| formula | space group | method | electron MFP at room temperature from r²SCAN [nm] |
|---|---|---|---|
| ZrTi5C3 | C2/m | phonons alone in r2SCAN, at 300 K | 4.2 |
| HfBeGe | P63/mmc | phonons alone in r2SCAN, at 300 K | 32.5 |
| Au2Ag3Rb | #63 | phonons alone in r2SCAN, at 300 K | 18.0 |
| rock-salt VC | - | phonons alone in r2SCAN, at 300 K | 1.9 |